| formula | space group | method | result | expt. |
|---|---|---|---|---|
| hexagonal close-packed Tm | - | r2SCAN0 | lattice constant a 3.543 angstrom; c-axis lattice parameter 5.710 angstrom | a = 3.54, c = 5.56 Å (hexagonal) |
| orthorhombic Y2Ga3Al | Fmmm, No. 69 | r2SCAN meta-GGA | unscreened intraband plasma energy 4.33 eV; minimum unscreened ħω_p over polarizations 3.78 eV; lowest-energy plasmon 13.97 eV; solar-weighted absorptance of an optically thick sample 50 %; T_vis of a 10 nm film 30 %; width of the energy range where the principal components of Re ε differ in sign 0.00 eV | - |
| orthorhombic Ca5Ir | Pnma, No. 62 | r2SCAN meta-GGA | density of states at the Fermi level 0.62 per eV per atom | - |
| tetragonal Rb3Cd2Cl7 | I4/mmm, No. 139 | r2SCAN+rVV10 | ΔE_hull 15 meV atom⁻¹; cohesive energy (E_coh) 3.09 eV atom⁻¹; density 3.44 g/cm3 | - |